First-principles data

Compound & Space group & Method & Result & observed \\
\hline
CaGeWO$_{6}$ & #163 & hybrid DFT (HSE06) & theoretical direct gap E$_{g}$^dir 4.19 eV; theoretical E$_{g}$^SOC 4.12 eV; theoretical minimum direct band gap with spin-orbit coupling 4.12 eV & - \\
Ca$_{2}$Fe$_{2}$O$_{5}$ & #46 & hybrid DFT (HSE06) & theoretical direct gap E$_{g}$^dir 3.33 eV & - \\
CaYAgTe3 & P21/m & r²SCAN+rVV10 & theoretical direct gap E$_{g}$^dir 0.90 eV; theoretical E$_{g}$^SOC 0.66 eV & - \\
Fe$_{3}$PS$_{6}$ & #8 & hybrid DFT (HSE06) & theoretical direct gap E$_{g}$^dir 1.52 eV & - \\
Cd$_{4}$TeSe$_{2}$S & #121 & GW (G0W0@r²SCAN) & theoretical direct gap E$_{g}$^dir 1.77 eV; QP renormalization factor Z$_{VBM}$ 0.77; quasiparticle residue at the bottom of the conduction band 0.80; theoretical E$_{g}$^SOC 1.65 eV; theoretical minimum direct band gap with spin-orbit coupling 1.65 eV & - \\
CuNb$_{2}$O$_{6}$ & #5 & hybrid DFT (HSE06) & theoretical direct gap E$_{g}$^dir 3.20 eV & - \\
SbOSe & C2 & r²SCAN+rVV10 & theoretical direct gap E$_{g}$^dir 1.47 eV; theoretical E$_{g}$^SOC 0.91 eV & - \\
AuIrBr4 & C2/c & r²SCAN+rVV10 & theoretical direct gap E$_{g}$^dir 2.14 eV; theoretical E$_{g}$^SOC 1.97 eV & - \\
Rb$_{2}$Rh(NO$_{3}$)$_{5}$·H$_{2}$O & #2 & DFT (r2SCAN) & theoretical direct gap E$_{g}$^dir 3.01 eV & - \\
CaB$_{2}$S$_{4}$ & #60 & hybrid DFT (HSE06) & theoretical direct gap E$_{g}$^dir 3.02 eV; theoretical E$_{g}$^SOC 3.02 eV & - \\
Ba$_{2}$PoI$_{2}$ & #164 & r²SCAN+rVV10 & theoretical direct gap E$_{g}$^dir 3.02 eV; theoretical E$_{g}$^SOC 2.14 eV & - \\
MgV2O6 & C2/m & hybrid DFT (HSE06) & theoretical direct gap E$_{g}$^dir 4.35 eV; theoretical E$_{g}$^SOC 4.21 eV & - \\
Cs$_{3}$Rb$_{2}$TlBr$_{6}$ & #12 & hybrid DFT (HSE06) & theoretical direct gap E$_{g}$^dir 4.76 eV; theoretical E$_{g}$^SOC 4.40 eV; theoretical minimum direct band gap with spin-orbit coupling 4.48 eV & - \\
Ca$_{2}$RhNbO$_{6}$ & #14 & hybrid DFT (HSE06) & theoretical direct gap E$_{g}$^dir 2.70 eV; theoretical E$_{g}$^SOC 2.66 eV & - \\
CaLuGaO$_{4}$ & #62 & hybrid DFT (HSE06) & theoretical direct gap E$_{g}$^dir 5.17 eV; theoretical E$_{g}$^SOC 5.15 eV; theoretical minimum direct band gap with spin-orbit coupling 5.15 eV & - \\
LuBiMg$_{2}$O$_{6}$ & #146 & hybrid DFT (HSE06) & theoretical direct gap E$_{g}$^dir 3.16 eV & - \\
LiZn$_{2}$InO$_{4}$ & #166 & hybrid DFT (HSE06) & theoretical direct gap E$_{g}$^dir 2.95 eV & - \\
Cs$_{2}$OsBr$_{2}$F$_{4}$ & #69 & hybrid DFT (HSE06) & theoretical direct gap E$_{g}$^dir 1.99 eV & - \\
Cs2MgNp2Se6 & C2/m & hybrid DFT (HSE06) & theoretical direct gap E$_{g}$^dir 2.38 eV & - \\
LaScF$_{6}$ & #225 & DFT (r2SCAN) & theoretical direct gap E$_{g}$^dir 7.58 eV & - \\
monoclinic lead ruthenium fluoride (Pb2RuF8) & C2/m & hybrid DFT (HSE06) & theoretical direct gap E$_{g}$^dir 2.56 eV & - \\
NaCaGeO3(OH) & P21 & hybrid DFT (HSE06) & theoretical direct gap E$_{g}$^dir 5.64 eV; theoretical E$_{g}$^SOC 5.64 eV & - \\
HfO$_{2}$ & #62 & hybrid DFT (HSE06) & theoretical direct gap E$_{g}$^dir 6.47 eV & HfO2 (phase not stated): smallest direct gap 5.9 eV \\
Fr$_{2}$PtSe$_{2}$ & #71 & hybrid DFT (HSE06) & theoretical direct gap E$_{g}$^dir 2.40 eV; theoretical E$_{g}$^SOC 1.88 eV; theoretical minimum direct band gap with spin-orbit coupling 2.35 eV & - \\